Calculated properties

formula & space group & functional & result \\
\hline
Eu2ThH8 (europium thorium hydride) & Immm & DFT (r2SCAN) & nearest neighbours (H–H) 2.25 Å; nearest neighbours (Th–H) 2.30 Å; nearest neighbours (Eu–H) 2.35 Å \\
Y3Ir2Ge2 (yttrium iridium germanide) & Pbcm & DFT (r2SCAN) & nearest neighbours (Ir–Ge) 2.50 Å; nearest neighbours (Y–Ir) 2.87 Å; nearest neighbours (Y–Ge) 2.96 Å \\
FeAgBrCl3 & P1 & r²SCAN+U+rVV10 & nearest neighbours (Fe–Cl) 2.21 Å; nearest neighbours (Fe–Br) 2.36 Å; nearest neighbours (Ag–Cl) 2.54 Å \\
V5CrRu4 intermetallic & P4/mmm & DFT (r2SCAN) & nearest neighbours (V–Cr) 2.53 Å; nearest neighbours (V–Ru) 2.58 Å \\
SrCrF5 (strontium chromium fluoride) & C2/c & r²SCAN+U & nearest neighbours (Cr–F) 1.87 Å; nearest neighbours (Sr–F) 2.37 Å \\
Tl2SrV3F12 (thallium strontium vanadium fluoride) & C2/m & r²SCAN+U & nearest neighbours (V–F) 1.88 Å; nearest neighbours (Tl–F) 2.50 Å; nearest neighbours (Sr–F) 2.51 Å \\
CsAgOsBr6 & P312 & r²SCAN+rVV10 & nearest neighbours (Os–Br) 2.49 Å; nearest neighbours (Ag–Br) 2.82 Å; nearest neighbours (Cs–Br) 3.55 Å \\
LaMnGa3 intermetallic & Pm-3m & DFT (r2SCAN) & nearest neighbours (Mn–Ga) 2.34 Å; nearest neighbours (La–Ga) 3.30 Å \\
Co5Sc2SiB2 & P4/mbm & DFT (r2SCAN) & nearest neighbours (Co–B) 2.06 Å; nearest neighbours (Co–Si) 2.43 Å; nearest neighbours (Sc–B) 2.48 Å \\
TcCs2Cl5F & I4mm & r²SCAN+rVV10 & nearest neighbours (Tc–F) 1.94 Å; nearest neighbours (Tc–Cl) 2.37 Å; nearest neighbours (Cs–Cl) 3.54 Å \\
Fe3Pt5 intermetallic & Ibam & DFT (r2SCAN) & nearest neighbours (Fe–Pt) 2.60 Å \\
Rb2PtI2Cl4 & I4/mmm & r²SCAN+rVV10 & nearest neighbours (Pt–Cl) 2.34 Å; nearest neighbours (Pt–I) 2.68 Å; nearest neighbours (Rb–Cl) 3.61 Å \\